First-principles data

Formula & Space group & Method & Fermi-level limit for hole doping measured upward from the top of the valence band [eV] & EC − EF at the n-type dopability limit [eV] \\
\hline
tetragonal ordered Ga0.5Al0.5Sb & P-4m2 & r2SCAN+rVV10 with HSE06 band edges & -0.65 & -0.25 \\
monoclinic As3 Sb1 Se6 & P21/m & r2SCAN+rVV10 with HSE06 band edges & 0.03 & 0.33 \\